| Formula | Space group | Case | Theory | Remark | Result | observed |
|---|---|---|---|---|---|---|
| SrCu2F8 | I422 | - | r²SCAN + spin-orbit coupling | The holes are so heavy that they may hop rather than move in bands, which the calculation assumes | intrinsic σ/τ along the a axis at 900 K 8.1e-05 ×10¹⁸ per Ω m s; intrinsic σ/τ along c at 900 K 7.9e-05 ×10¹⁸ per Ω m s | - |
| β-ZrSi | - | - | HSE06 + spin-orbit coupling | - | intrinsic carrier conc. (T = 300 K) 1.5e+21 cm^-3; intrinsic carrier conc. (T = 600 K) 1.5e+21 cm^-3; intrinsic carrier conc. (T = 900 K) 1.6e+21 cm^-3 | - |
| monoclinic NiSbBO₅ | C2/c | - | r²SCAN+U | - | electron density-of-states effective mass 20 m_e; N$_c$ at 300 K 2.3e+21 cm^-3; energy separation to the next conduction band of the same spin 0.01 eV; hole eff. mass 2.5 m_e; DOS effective mass m*$_{DOS}$ (holes) 2.6 m_e; effective density of states in the valence band at 300 K 1e+20 cm^-3 | - |
| orthorhombic Cd$_3$TeS$_2$ | Fdd2, orthorhombic | at 300 kelvin | r²SCAN+rVV10 | - | κ$_L$ 2.6 W/m-K; monoisotopic lattice thermal conductivity 2.6 W/m-K; κ$_L$ at 100 nm grain size 1.4 W/m-K; lattice thermal diffusivity (D$_{lat}$) 1.9 mm²/s; isochoric volumetric heat capacity 1.40 MJ/(m³ K); anharmonic phonon linewidth as a percentage of phonon frequency (weighted by heat capacity) 1.8 | - |
| tetragonal BaPtSn$_3$ | I4mm, tetragonal | - | r²SCAN | without LO-TO splitting | ω$_{max}$(Γ) 168 cm-1 | - |
| hexagonal Mo$_2$Ga$_2$C | P6$_3$/mmc, hexagonal | - | PBEsol | - | ΔE$_f$ -0.2 eV/atom | - |
| Ag2ZnSnS4 | I-42m | - | r²SCAN | - | average LO phonon energy 34 meV | - |
| monoclinic Hf$_7$ZrSi$_2$C$_4$ | Cm, monoclinic | - | PET-MAD-S 1.6 (machine-learned potential) | - | volume 15 Å3/atom | - |
| trigonal Ba$_2$H$_3$Br | P$\bar{3}$m1, trigonal | in the unit cell of Ba$_2$H$_3$I | r²SCAN | - | average nearest-neighbour interatomic distance 2.832 angstrom; average nearest-neighbor distance at the 20-coordinate Br site 4.005 angstrom | - |
| 2H-VS$_2$ | P6$_3$/mmc, hexagonal | sheet, layer count 4 | rev-vdW-DF2 | - | average nearest-neighbour interatomic distance 2.350 angstrom; separation of the outermost nuclei along the surface normal 20.86 angstrom; mean interlayer distance 5.958 angstrom | - |
| cubic Cr$_6$WSi | Pm$\bar{3}$, cubic | - | PBEsol+DMFT | - | largest persistent d-electron local moment in the paramagnet 0.207 μ_B; maximum instantaneous local moment of a d shell 1.950 μ_B; effective mass enhancement 1.251 | - |
| triclinic Cu$_2$MnBr$_8$ | P$\bar{1}$, triclinic | - | r²SCAN+U+rVV10 | - | m$_e$* 3.00 m_e | - |
| orthorhombic YWB$_4$ | Pbam, orthorhombic | - | r²SCAN, at 300 K with vibrations | - | r2SCAN volume at 300 K including vibrational effects 10.70 Å3/atom | - |
| tetragonal Mn$_2$FeH$_5$ | P4/nmm, tetragonal | - | r²SCAN | - | volume 7 Å3/atom | - |
| cubic Ti$_3$Zn$_3$N | Fd$\bar{3}$m, cubic | (111) slab, outermost layer 3 Zn, subsurface 3 Ti | r²SCAN | - | work function Φ 4.4 eV | - |
| alpha-As$_2$Te$_3$ | - | - | HSE06 + spin-orbit coupling | - | thermopower S (undoped, best-conducting direction, 300 K) -457 μV K⁻¹; thermopower S (undoped, best-conducting direction, 600 K) -262 μV K⁻¹; thermopower S (undoped, best-conducting direction, 900 K) -192 μV K⁻¹; S (undoped, second-best conducting axis, 300 K) 190 μV K⁻¹; S (undoped, second-best conducting axis, 600 K) 44 μV K⁻¹; S (undoped, second-best conducting axis, 900 K) -68 μV K⁻¹ | - |
| AlP(110) [F$\bar{4}$3m]/Si(111) [Fd$\bar{3}$m] heterointerface, coincidence cell 3 | - | - | r²SCAN+rVV10 with HSE06 band edges | - | band offset VBM(film) − VBM(substrate) -1.31 eV; band offset CBM(film) − CBM(substrate) -0.157 eV | the interface of AlP with Si: valence band offset 1.35 eV (Si's edge is the higher) |
| monoclinic C$_{14}$H$_{10}$F$_2$N$_2$O$_2$ | P2$_1$/c, monoclinic | - | r²SCAN+rVV10 | - | energy separation between the two highest valence bands 0.00 eV | - |
| PtTe$_2$(0001) [P$\bar{3}$m1]/MoSe$_2$(0001) [P6$_3$/mmc] junction | - | - | r²SCAN+rVV10 | this method failed a lab check: work of separation | ideal work of separation (W$_{sep}$) 0.30 J/m^2 | - |
| monoclinic CoIF$_2$ | C2/m, monoclinic | - | r²SCAN+U+rVV10 | - | size of the spin moment per cobalt atom with spin-orbit interaction included 2.63 μ_B | - |
| monoclinic ZnInVO$_4$ | C2/m, monoclinic | - | r²SCAN+U | - | ρ 5.99 g/cm³ | - |
| tetragonal CuHg$_2$AlSe$_4$ | I$\bar{4}$, tetragonal | electrons | HSE06 + spin-orbit coupling | - | 900 K Seebeck coefficient when doped to 1e+18 carriers per cubic centimeter -337 μV K⁻¹; 900 K Seebeck coefficient when doped to 1e+19 carriers per cubic centimeter -165 μV K⁻¹ | - |
| rhombohedral CaPbSSe | R3m, rhombohedral | - | r²SCAN | without LO-TO splitting | ω$_{max}$(Γ) 217 cm-1 | - |
| rhombohedral Hg$_4$SeTe$_3$ | R3m, rhombohedral | - | PBEsol | - | incompressibility 44 GPa | - |